Within B3LYP, Na on the Sr site in Sr2PdTeO6 [C2/m] (site fraction 1/6) (remark: doubtful) is found to have a total spin moment per cell of 0.500 μB and a largest on-site spin moment of 0.100 μB.
Within LDA+U, W on the Ta site in copper(II) tantalate [Immm] (site fraction 1/8) is found to have a total spin moment per cell of 3 μB and a largest on-site spin moment of 0.508 μB.
A neutral Sb vacancy (site 1 of 2) in GaAl5As4Sb2 [P3m1] (48-atom cell) was studied in r²SCAN+rVV10 (remark: doubtful), where its total spin moment per cell equals 1 μB and its largest on-site spin moment equals 0.146 μB.
Si on the N site (next to 4 In) in In4GaN5 [I-4] (site fraction 1/15) was studied in SCAN+rVV10, where its total spin moment per cell equals 1.074 μB and its largest on-site spin moment equals 0.165 μB.